Calculated properties

r2SCAN+rVV10 predicts that C14H11BrO2S (P2_1) has a unit cell volume of 603.2 Å³ and a number of formula units Z of 2.
r2SCAN predicts that NaLaZr2O6 (Imm2) has a unit cell volume (20 atoms) of 270.5 Å³ and a volume per atom of 13.52 Å³.
PBEsol predicts that Pb2Cd3SeTe4 (I4mm) has a unit cell volume (20 atoms) of 575.7 Å³.
SCAN+rVV10 gives KLiAgVTe4 (I-4) a unit cell volume of 508.3 Å³, a number of formula units Z of 2 and a volume per atom of 31.77 Å³.